Computed values

According to DFT (PBEsol), the (10-12) surface of MnFeC (P63mc) (no spin) has a surface energy γ of 3.6 J/m^2.

At the r2SCAN meta-GGA level, a (101)-oriented surface of orthorhombic AlNiSi (Ima2) (spin polarisation off) shows a surface energy γ of 1.4 J/m^2.

According to r2SCAN+rVV10, a (011)-oriented surface of orthorhombic Ag2Se (Pnma) has a surface energy γ of 0.6 J/m^2.

According to HSE12s, a (110)-oriented surface of tetragonal Ni4Rh (I4/mmm) (slab thickness = 5.4 Å) (remark: doubtful: it includes the strain energy of another functional's geometry) has a surface energy γ of 0.9 J/m^2.

At the r2SCAN+rVV10 level, the (010) surface of K2GeAs2 (Ibam) (ending in K over As) shows a surface energy γ of 0.3 J/m^2.

At the r2SCAN meta-GGA level, a (110)-oriented surface of tetragonal Sn2TiO6 (P42/mnm) (terminated by 3 O over Ti2Sn4O6) shows a surface energy γ of 1.1 J/m^2.

According to r2SCAN meta-GGA, a (132)-oriented surface of orthorhombic Zn2CuO3 (Imm2) has a surface energy γ of 1.0 J/m^2.

At the r2SCAN meta-GGA level, a (10-11)-oriented surface of rhombohedral Ga3Ni3Ge2 (R-3m) (spin polarisation off) shows a surface energy γ of 1.2 J/m^2.